Computed values

Formula; Space group; System; Method; Reflectance contrast between polarisations at 633 nm [points]
Pt2Na2B; P4/mbm, #127; wavelength: 633, thickness: 10; DFT-PBEsol; 21